First-principles data

At the vdW-DF-cx level, BaLaSr$_2$Zn (Cmcm) (remark: doubtful: it includes the strain energy of another functional's geometry) shows an alloy formation enthalpy from the I4/mmm parent compounds Ba$_2$Sr$_2$Zn and La$_2$Sr$_2$Zn of -31.46 meV per atom.